Simulation summary

[r2SCAN] Li5Ni3N3 [P-62m]: ε1 at 633 nm = -1.1, ε″(633 nm) = 4.6
[r2SCAN] CaAlB3O7 [Cmme, orthorhombic], temp. 600 K: size of cubic forces relative to harmonic forces in per cent for classical thermal motion = 15, four-phonon scattering as a percentage of all scattering of heat-carrying phonons = 15, tunnelling contribution as a percentage of thermal conductivity = 23
[r2SCAN+rVV10] C4H14GaN [Pnma]: conduction-band density-of-states effective mass = 1.5 m_0, Nc at 300 K = 4.8e+19 cm^-3, CB1–CB2 separation = 0.00 eV, hole effective mass = 13 m_0, DOS effective mass m*_DOS (holes) = 14 m_0, effective density of states in the valence band at 300 K = 1.2e+21 cm^-3
[r2SCAN] amorphous Zn78In14Sn8 oxide (remark: a learned potential made the glass): εs = 13.854
[r2SCAN shifted to the HSE06 gap] CdZnGe2As4 [I-4]: n∞ = 3.59, high-frequency relative permittivity = 12.9, n(589 nm) = 4.60, static electronic birefringence = 0.067, optical anisotropy Δn (589 nm) = 0.023, direct absorption onset at α = 1 μm⁻¹ = 0.83 eV
[r2SCAN+rVV10] C24H36CoN2O8 [P1, triclinic]: magnetization = 0.057 T
[r2SCAN with HSE06 band edges] TiSn9O20 [C2/m, monoclinic], N-on-O substitution, on the 4i (0.06, 0, 0.25) site (remark: further charges may be stable): ZPL for capture of a valence-band hole (initial charge state -1) = 2.16 eV, relaxation energy for hole capture in charge state -1 = 1.08 eV, mean phonon energy ħω for hole capture at q = -1 = 59 meV, lower bound on the electron–phonon coupling strength (Huang–Rhys S) for hole capture at defect charge -1 = 18.4, classical barrier for nonradiative hole capture in charge state -1 = 0.27 eV, vertical emission energy for radiative hole capture by the -1 state = 1.08 eV
[r2SCAN+U] RbLiFe2O4 [R3]: maximum magnetic moment on an individual atom = 3.69 μB, magnetization = 0.00 T, energy advantage of parallel spin alignment over the best alternative arrangement = -305 meV per magnetic atom
[r2SCAN] Ag2BiSbS4 [Imma, orthorhombic]: formation energy = -0.2 eV/atom
[r2SCAN+D3(BJ)] C28H14O6 [P21/c]: directionally averaged hole effective mass (harmonic mean) = 2.820 m_0
[HSE12] chalcopyrite zinc silicon arsenide, Ir-on-Si substitution, 1 of 8 replaced (remark: doubtful): calculated widest band gap in the vicinity of the Fermi level = 0.482 eV, net spin magnetization integrated over the cell = 1 μB, largest single-site spin moment (m_max) = 0.429 μB; vs experiment: undoped ZnSiAs2 (chalcopyrite, I-42d): band gap 1.7 eV (300 K, direct)
[r2SCAN+rVV10] Tl2MgUTe4 [P2/m, monoclinic]: maximum sphere-projected spin moment = 2.23 μB
[r2SCAN] AcRuOsSi2 [I-4m2, tetragonal]: Ac-site Vzz = -45.8 ×10²¹ V/m², Ac-site field-gradient asymmetry parameter = 0.00, Ru-site Vzz = 6.85 ×10²¹ V/m², Ru-site field-gradient asymmetry parameter = 0.00, unsigned quadrupole coupling constant (QCC) of Ru = 76.1 MHz, frequency of the uppermost Ru NQR line = 22.8 MHz
[GAM] Rb2AuI [R-3m]: Voigt–Reuss–Hill shear modulus = 5.01 GPa, Hill-averaged Young's modulus = 12.89 GPa, elastic stiffness c11 = 16.40 GPa, elastic stiffness c12 = 5.75 GPa, elastic stiffness c13 = 8.11 GPa
[r2SCAN+U] Fr2MnF5 [P4/mmm, tetragonal]: net magnetization = 0.0 μB per atom
[r2SCAN] YZn3As3 [Ama2, orthorhombic]: formation energy relative to the convex hull = 0.0 meV atom⁻¹, crystal binding energy relative to isolated atoms = 3.13 eV/atom, theoretical density = 5.70 g/cm³
[r2SCAN] Y5Al2Ge [I4/mcm, tetragonal]: theoretical density = 4.54 g/cm³
[r2SCAN] inverse spinel magnesium indium oxide [P4122, tetragonal] (remark: signs depend on the cell's orientation): lattice contribution to the linear electro-optic coefficient r41 = 0.02 pm/V
[HSE06 + spin-orbit coupling] C16H12Ag2N8 [P-1, triclinic], conduction electrons (remark: The electrons are so heavy that they may hop rather than move in bands, which the calculation assumes): maximum PF/τ at 300 K = 2.9 ×10¹⁰ W/(m K² s), maximum PF/τ at 600 K = 2.0 ×10¹⁰ W/(m K² s), maximum PF/τ at 900 K = 1.4 ×10¹⁰ W/(m K² s)
[r2SCAN+rVV10] Tl3Cu2Br2Cl5 [I4/mmm]: formation energy = -0.9 eV/atom
[r2SCAN] niobium diantimonide [C2/m, monoclinic]: 4d-projected local density of states at the Fermi level per eV per niobium atom = 0.25, 5s-projected local density of states at the Fermi level per eV per antimony atom = 0.006, 5p-projected local density of states at the Fermi level per eV per antimony atom = 0.047
[PBEsol] MoNi7 [Fm-3m, cubic], neutral missing Mo atom, supercell size: 32 atoms, chemical potential limit: Ni-rich: formation energy E_f = 1.0 eV
[HSE06] zinc-blende ZnS [F-43m], vacancy of Zn next to interstitial H: metastable (0/1-) level relative to the valence band maximum = 0.40 eV, metastable (0/1-) level's depth below the conduction band minimum = 2.98 eV
[DD-RSH-CAM] Cu2SiS3 [Cmc21, orthorhombic], Cu on the Si site: (2-/3-) level relative to the valence band maximum = 2.82 eV, (2-/3-) level's depth below the conduction band minimum = 0.19 eV